Computed values

| Compound | Space group | System | Functional | Remark | Result |
|---|---|---|---|---|---|
| gallium mononitride (GaN) | - | As replacing N complexed with a F interstitial | HSE06 | As_N–F_i can rearrange into a lower defect | metastable acceptor ionization energy (-1/0) 1.42 eV; metastable acceptor level (-1/0) below E_c 1.78 eV |
| α-Al2O3 | R-3c | C on O's site next to interstitial Cu | r²SCAN | a level of C_O–Cu_i may be missing | metastable double donor level (+1/+2) above E_v 1.88 eV |
| bixbyite In2O3 | Ia-3 | Mg on In's site next to Mg on In's site | r²SCAN | - | metastable acceptor ionization energy (-1/0) 0.94 eV; metastable double acceptor level (-2/-1) above E_v 0.77 eV |
| aluminium nitride (AlN) | - | Be replacing Al complexed with C replacing N | PBE0 | Be_Al–C_N(+4) may not be converged | metastable transition level (+3/+4) above E_v 1.48 eV |